Computed values

We ran PET-OMat-S (machine-learned potential) on FeZr3N (Cmcm, #63) and found that its G_VRH is 64.64 GPa, its isotropic Young's modulus in the Voigt–Reuss–Hill (VRH) scheme is 169.2 GPa, its νH is 0.309, its polycrystalline longitudinal elastic wave velocity vl is 5.750 km/s, its transverse acoustic velocity vT in polycrystalline form is 3.025 km/s and its Debye temperature from elastic constants is 398.4 K. When Fe2As2O7·2H2O (P2_1/c, #14) is calculated with r2SCAN+U, the electron effective mass along the a axis is 0.45 m_0, the effective electron mass along c* is 0.48 m_0 and the electron effective mass along b is 0.49 m_0.